First-principles data

Formula & Space group & Case & Functional & Sommerfeld constant [mJ/(mol K²)] \\
\hline
SmRh$_2$Si$_2$ & Fmmm & - & PBEsol+DMFT & 6.500 \\
Co$_3$GaAl$_2$ & P4/mmm & (110) face, 4.0-Å-thick slab & PBEsol+DMFT & 56.142 \\
NbSiP & P4/nmm & - & PBEsol+DMFT & 2.064 \\
Y2Co2Ga & Immm & - & PBEsol+DMFT & 13.800 \\
RuSi$_2$Al$_6$ & P-62m & - & PBEsol+DMFT & 5.940 \\
MoPd3Si5 & P3m1 & - & PBEsol+DMFT & 10.872 \\
Zr$_4$NiSn & I422 & at the lattice parameters of Zr$_4$NiGe & PBEsol+DMFT & 14.940 \\
VTaCO & P-6m2 & - & PBEsol+DMFT & 9.980 \\